Computed values

With r2SCAN, we obtain for Cu5Sn4 with Ni substituted for 2 of the 15 Cu atoms and Ga for 4 of the 12 Sn atoms a volume change on forming from the elements of -6.96 %, a heat of formation of -0.1011 eV/atom and an energy above competing phases of 0.0229 eV/atom.